We ran HSE06 + SOC on electron carriers in A-type yttrium(III) oxide [P-3m1] and found that its max. power factor/τ (Seebeck magnitude ≥ 100 μV/K, T = 300 K) is 7.1 ×10¹⁰ W/(m K² s).

When electron carriers in Ca2In2O5 [Ima2] is calculated with HSE06 + SOC, the maximum PF/τ at 300 K is 2.5 ×10¹⁰ W/(m K² s), the maximum PF/τ at 600 K is 6.8 ×10¹⁰ W/(m K² s) and the maximum PF/τ at 900 K is 12 ×10¹⁰ W/(m K² s).